Computed values

Within HSE06, Ba2ScBiO6 [R-3] is found to have a conventional cell volume (hexagonal axes) of 438.7 Å³, a number of atoms in the cell of 30 and a volume per atom of 14.62 Å³.
ordered Mg0.5Zn0.5Te [R-3m] was studied in LDA, where its volume of the unit cell (hexagonal axes, 12 atoms) equals 290.8 Å³ and its volume per atom equals 24.23 Å³.
Within r²SCAN+U, Ra3VO5 [I4/mcm] is found to have a unit cell volume (36 atoms) of 680.8 Å³.
CdY2Ag [Fm-3m] was studied in LDA, where its unit cell volume equals 369.2 Å³ and its number of formula units Z equals 4.
LiSi2As3 [Imm2] was studied in r²SCAN+SOC, where its cell volume V equals 258.1 Å³, its number of formula units Z equals 2 and its volume per atom equals 21.51 Å³.
Within r²SCAN, Ca3Pd2 [R-3] is found to have a cell volume (hexagonal axes) of 1165 Å³ and a number of atoms in the cell of 45.
BaAcTl2 [Fm-3m] was studied in r²SCAN+rVV10, where its conventional cell volume (16 atoms) equals 574.1 Å³ and its volume per atom equals 35.88 Å³.
MgCd2Zn3S6 [Pmm2] was studied in PBEsol, where its cell volume (Z = 1) equals 257.7 Å³.
BaEr2MnO5 [Immm] was studied in r²SCAN, where its cell volume V (18 atoms) equals 251.3 Å³.
EuNiZnAl2 [I4mm] was studied in HISS, where its unit cell volume (10 atoms) equals 189.8 Å³.
Within PET-OMat-S (machine-learned potential), ZrSe [P6_3/mmc] is found to have a unit cell volume (Z = 2) of 79.89 Å³.
SnCl2F2 [P2/c] was studied in rev-vdW-DF2, where its unit cell volume equals 227.5 Å³ and its number of formula units Z equals 2.
Within r²SCAN, Cs4PtAu2 [I-42d] is found to have a cell volume (28 atoms) of 1175 Å³ and a volume per atom of 41.96 Å³.
ordered Cd0.125Zn0.875S0.75Te0.25 [P3m1] was studied in PBEsol, where its cell volume V (16 atoms) equals 350.9 Å³.
In4Al3Sb7 [R3m] was studied in HSE06, where its volume of the unit cell (hexagonal axes, Z = 3) equals 1367 Å³ and its volume per atom equals 32.54 Å³.
Within r²SCAN+rVV10, NaTl3In4I8 [R-3m] is found to have a conventional cell volume (hexagonal axes) of 1944 Å³, a number of atoms in the cell of 48 and a volume per atom of 40.50 Å³.
KS [P6_3/mmc] was studied in optPBE-vdW, where its cell volume V equals 242.5 Å³ and its number of atoms in the cell equals 8.
Ag4Zn2Al [I4/mmm] was studied in PBEsol, where its cell volume V equals 235.7 Å³ and its number of atoms in the cell equals 14.
Within SevenNet-l3i5 (machine-learned potential), BaZrAs2O8 [P-3m1] is found to have a cell volume V (Z = 1) of 206.5 Å³.
AuZn2Ga [P4/mmm] was studied in vdW-DF3-opt1, where its unit cell volume equals 63.29 Å³, its number of formula units Z equals 1 and its volume per atom equals 15.82 Å³.
V4S3O3 [C2] was studied in PET-OMat-S (machine-learned potential), where its cell volume V equals 309.5 Å³ and its number of atoms in the cell equals 20.
Within r²SCAN, Ni2RuGa3 [P4/mmm] is found to have a unit cell volume (6 atoms) of 75.06 Å³.
Within PBEsol, TaPt2Se3Te3 [Cm] is found to have a volume of the conventional unit cell (18 atoms) of 438.4 Å³.
PbSiCSn [P3m1] was studied in rVV10, where its cell volume equals 259.7 Å³ and its number of atoms in the cell equals 12.
Within r²SCAN, Na2AuSb [Cmcm] is found to have a unit cell volume (16 atoms) of 408.0 Å³.
DyYN2 [P4/mmm] was studied in r²SCAN, where its unit cell volume equals 58.52 Å³, its number of formula units Z equals 1 and its volume per atom equals 14.63 Å³.
Within MS-B86bl, Hg2PoTe [P4/mmm] is found to have a cell volume V (Z = 1) of 114.9 Å³ and a volume per atom of 28.73 Å³.
Ta3Pd2 [I4/mmm] was studied in BEEF-vdW, where its conventional cell volume (Z = 2) equals 171.6 Å³.
K2VCl3F [Immm] was studied in PBEsol (remark: not the ground state), where its cell volume equals 316.7 Å³ and its number of formula units Z equals 2.
Within PBEsol, BeAlNi2 [Fm-3m] is found to have a unit cell volume (16 atoms) of 165.2 Å³ and a volume per atom of 10.32 Å³.
Within rVV10, HfMo2 [Fd-3m] is found to have a unit-cell volume of 442.3 Å³ and a number of atoms in the cell of 24.
cubic antiperovskite Ca3AuN was studied in r²SCAN, where its conventional cell volume equals 110.9 Å³, its number of formula units Z equals 1 and its volume per atom equals 22.17 Å³.